We ran r2SCAN meta-GGA on LaCoSb2 (space group P4/nmm) (remark: other calculations of this phase find no net moment) and found that its magnetic moment is 1.25 μB per formula unit. When K3MoO4 (space group I-43m) is calculated with DFT (PBEsol) (remark: another spin order may be lower), the total spin moment is 1.00 μB/formula unit. We ran DFT-LDA on CoCrAs2 (space group Pmn21) and found that its net magnetic moment is 2.47 μB/formula unit. We ran WC on HfCoSi (space group F-43m) (remark: another spin order may be lower) and found that its magnetic moment is 0.76 μB/formula unit. We ran r2SCAN meta-GGA on BaInTeO6 (space group P312) and found that its magnetic moment per formula unit is 1.00 μB. We ran r2SCAN meta-GGA on CsSrP (space group P4/nmm) and found that its net magnetisation per formula unit is 0.00 μB. We ran r2SCAN meta-GGA on Nb2Ag2Hg7Pb5S4 (space group P3m1) and found that its magnetic moment is 0.00 μB/formula unit. We ran vdW-DF-cx on ScVAs2I2 (space group Cm) (remark: another spin order may be lower) and found that its magnetic moment per formula unit is 1.97 μB.